DFT results

SiO2 (Cc); non-SCC DFTB (tight binding); unit cell volume (24 atoms) 343.0 Å³; volume per atom 14.29 Å³
barium aluminum arsenide (Ba5Al2As6) (Pbam); r2SCAN+rVV10; unit cell volume (Z = 2) 797.9 Å³; volume per atom 30.69 Å³
magnesium zinc hafnium nitride (MgZn3Hf4N8) (C2); r²SCAN; unit cell volume (32 atoms) 433.7 Å³
BaCaF2I2 (R3m); PBEsol; unit cell volume (hexagonal axes) 519.8 Å³; number of atoms in the cell 18; volume per atom 28.88 Å³
Zr-Al compound Zr5Al3 (I4/mcm); r²SCAN; unit cell volume 663.0 Å³; number of formula units Z 4
Ge2BiSb3Te8 (Pm); r2SCAN+rVV10; unit cell volume 441.7 Å³; number of formula units Z 1
niobium oxide (Nb2O5) (Pbam); PBEsol; unit cell volume 242.5 Å³; number of atoms in the cell 14
Ca-Ni-Ga compound Ca2Ni3Ga (R-3m); r²SCAN; unit cell volume (hexagonal axes, Z = 3) 289.3 Å³
calcium yttrium protactinium oxide (Ca2YPaO6) (R3); r²SCAN; unit cell volume (hexagonal axes) 445.8 Å³; number of formula units Z 3
YCu7O12 (Im-3); PBEsol; unit cell volume 377.0 Å³; number of atoms in the cell 40; volume per atom 9.425 Å³
V2SeTe (C2/m); MACE-MPA-0 (machine-learned potential); unit cell volume 302.7 Å³; number of formula units Z 4; volume per atom 18.92 Å³
La-Mo-Cu-Al compound LaMoCuAl5 (C2); SevenNet-l3i5 (machine-learned potential); unit cell volume (Z = 2) 301.9 Å³